Nb2CoIrPb2 (space group No. 115); HISS; conventional cell volume: 113.8 Å³; number of atoms in the cell: 6
HfRh3 (space group Pm-3m); r²SCAN; conventional cell volume (4 atoms): 59.90 Å³
RbBiO2 (space group No. 15); r²SCAN; conventional cell volume (16 atoms): 342.0 Å³
CuPtSbS3 (space group No. 19); r²SCAN; conventional cell volume (Z = 4): 473.5 Å³
Pd2Pt3Ga (space group No. 8); r²SCAN; conventional cell volume: 538.2 Å³; number of formula units Z: 6
Ag3Au2CuSn6 (space group No. 148); PET-OMAD-S (machine-learned potential); conventional cell volume (hexagonal axes, Z = 3): 786.6 Å³
HfZrCl8 (space group No. 3); r²SCAN+D3(BJ) (remark: doubtful); conventional cell volume: 270.6 Å³; number of formula units Z: 1
Pt7Pd (space group No. 225); GGA-PBEsol; conventional cell volume (32 atoms): 477.9 Å³
Y3AsSe3 (space group No. 221); r²SCAN; conventional cell volume (Z = 1): 189.6 Å³
Mn2NiSi (space group No. 119); r²SCAN; conventional cell volume: 96.48 Å³; number of formula units Z: 2
WMoSe3Te (space group P3m1); vdW-DF-cx; conventional cell volume: 128.8 Å³; number of formula units Z: 1; volume per atom: 21.47 Å³
calcium pyroarsenate (space group No. 2); r²SCAN; conventional cell volume (Z = 2): 285.8 Å³
zirconia (space group No. 194); r²SCAN; conventional cell volume (Z = 2): 62.94 Å³
HfMoTi2N4 (space group No. 25); optB86b-vdW; conventional cell volume (8 atoms): 80.82 Å³; volume per atom: 10.10 Å³
lithium indium telluride (space group No. 164); DFT-LDA; conventional cell volume (4 atoms): 100.8 Å³
Mo2S3Te (space group No. 8); rev-vdW-DF2; conventional cell volume: 238.0 Å³; number of formula units Z: 2
Y4Se3O4 (space group No. 38); DFT-LDA; conventional cell volume: 375.2 Å³; number of atoms in the cell: 22
HfZr3O8 (space group No. 121); GGA-PBEsol; conventional cell volume: 264.5 Å³; number of formula units Z: 2; volume per atom: 11.02 Å³
BaCu2Bi2 (space group I4/mmm); r²SCAN+rVV10; conventional cell volume: 259.4 Å³; number of atoms in the cell: 10
ZnGeN2 (space group P-4m2); r²SCAN; conventional cell volume: 45.08 Å³; number of formula units Z: 1
MgAs2 (space group I4122); r²SCAN; conventional cell volume (Z = 4): 290.5 Å³
ZrSnO4 (space group No. 141); GGA-PBEsol; conventional cell volume: 314.0 Å³; number of formula units Z: 4; volume per atom: 13.08 Å³
Ca3Pd2 (space group No. 148); r²SCAN; conventional cell volume (hexagonal axes): 1164 Å³; number of formula units Z: 9
BaZn2Si2O7 (space group No. 63); GGA-PBEsol; conventional cell volume (Z = 4): 672.5 Å³